Calculations on a boron dopant on a silicon site adjacent to a gallium dopant on a silicon site in 4H-SiC with r2SCAN yield a binding energy (positive if they attract) (B_Si(-1) + Ga_Si(-1) → B_Si–Ga_Si(-2)) of -0.44 eV.
Calculations on Lu on Hf's site next to Mg on Hf's site in monoclinic HfO2 (P21/c) with PBE0 (remark: the host may rearrange around Lu_Hf–Mg_Hf(+2); the host may rearrange around Mg_Hf(+1)) yield a binding energy (positive if they attract) (Lu_Hf(+1) + Mg_Hf(+1) → Lu_Hf–Mg_Hf(+2)) of 0.56 eV.
Calculations on Al on Ga's site next to N on O's site in InGaZnO4 (P2/m) (an ordered alloy) with r2SCAN yield a binding energy (positive if they attract) (Al_Ga(0) + N_O(0) → Al_Ga–N_O(0)) of -0.15 eV and a binding energy (positive if they attract) (Al_Ga(0) + N_O(-1) → Al_Ga–N_O(-1)) of -0.26 eV.
With HSE06, we obtain for Hf on Al's site next to a vacancy of Al in wurtzite AlN (P63mc) (remark: v_Al can rearrange into a lower defect) a binding energy (positive if they attract) (Fermi level at the valence band's top) of -0.55 eV, a binding energy (positive if they attract) (Fermi level at mid-gap) of 2.08 eV, a binding energy (positive if they attract) (Fermi level at the conduction band's bottom) of 1.32 eV and a binding energy (positive if they attract) (between neutral defects) of 4.24 eV.
With PBE0, we obtain for a germanium dopant on an aluminum site adjacent to a zinc dopant on an aluminum site in α-Al2O3 (R-3c, rhombohedral) (remark: some electrons of Ge_Al–Zn_Al(-4) may be the host's own; Ge_Al–Zn_Al(-4) may not be converged; some electrons of Ge_Al(-3) may be the host's own) a binding energy (positive if they attract) (Ge_Al(-3) + Zn_Al(-1) → Ge_Al–Zn_Al(-4)) of -0.92 eV.
Calculations on B on Si's site next to P on Si's site in HfSiO4 (I41/amd) with HSE06 (remark: some electrons of B_Si–P_Si(-4) may be the host's own; B_Si–P_Si(-4) may not be converged; some electrons of P_Si(-3) may be the host's own) yield a binding energy (positive if they attract) (B_Si(-1) + P_Si(-3) → B_Si–P_Si(-4)) of -0.53 eV.
Calculations on an arsenic dopant on a silicon site adjacent to a carbon dopant on an oxygen site in quartz (SiO2) (P3221, trigonal) with HSE06 (remark: As_Si–C_O can rearrange into a lower defect) yield a binding energy (positive if they attract) (As_Si(0) + C_O(0) → As_Si–C_O(0)) of 3.34 eV and a binding energy (positive if they attract) (As_Si(-1) + C_O(0) → As_Si–C_O(-1)) of 2.41 eV.
With HSE06, we obtain for platinum on a lattice site adjacent to oxygen at an interstitial site in Si a binding energy (positive if they attract) (Pt_Si(+1) + O_i(0) → Pt_Si–O_i(+1)) of 0.33 eV, a binding energy (positive if they attract) (Pt_Si(0) + O_i(0) → Pt_Si–O_i(0)) of 0.64 eV and a binding energy (positive if they attract) (Pt_Si(-1) + O_i(0) → Pt_Si–O_i(-1)) of 0.56 eV.